Calculated properties

compound & symmetry & case & theory & result \\
\hline
tetragonal La₂IrIn & P4/mmm, tetragonal & - & r2SCAN & ⟨q_Bader⟩(La) 1.33 e; ⟨q_Bader⟩(Ir) -1.71 e; ⟨q_Bader⟩(In) -0.95 e \\
Cu4Zn3 & R-3 & Cd substituting for Zn, 1 in 12 & WC & near-Fermi-level density of states (DOS, window half-width ≈ 0.4 eV) 0.271 states/eV per atom \\
rhombohedral YZr₃Al₈ & R3m, rhombohedral & - & r2SCAN & ⟨q_Bader⟩(Y) 1.36 e; ⟨q_Bader⟩(Zr) 0.95 e; ⟨q_Bader⟩(Al) -0.53 e \\
rhombohedral trinickel diselenide & - & - & r2SCAN & one-dimensional rms displacement of Ni atoms at 298 K 0.078 Å; one-dimensional rms displacement of Se atoms at 298 K 0.073 Å \\
CaCrP2O7 & P-1 & - & r²SCAN+U & saturation magnetization 0.35 T \\
orthorhombic K₂NaCaBr₅ & Cmc2₁, orthorhombic & - & r²SCAN+rVV10 shifted to the HSE06 gap & refractive index na at 589 nm 1.71; refractive index along the b axis at 589 nm 1.72; refractive index at 589 nm for light polarized along c 1.71 \\
triclinic C₁₃H₃BBr₆F₂N₂S & P1̄, triclinic & - & r²SCAN+rVV10 & principal EFG component Vzz at the B site -0.084 ×10²¹ V/m²; asymmetry parameter of the electric field gradient at B 0.49; magnitude of e²qQ/h at the B site 0.083 MHz; highest B NQR frequency 0.043 MHz; principal EFG component Vzz at the S site 18.0 ×10²¹ V/m²; asymmetry parameter of the electric field gradient at S 0.65 \\
SiTeS & P21/c & - & r²SCAN+rVV10 & barycentre of the filled part of the S 3p band referenced to the valence band edge Ev -3.11 eV \\